First-principles data

When an ultrathin sheet of Sn2SSe3 (C2/m, No. 12) (number of layers: 2) is calculated with PBE+D3(BJ), the energy of cleavage is 0.4 J/m^2.
We ran PBE+D3(BJ) on an ultrathin sheet of Sn3MgO4 (Amm2, No. 38) (1L) and found that its energy of cleavage is 0.5 J/m^2.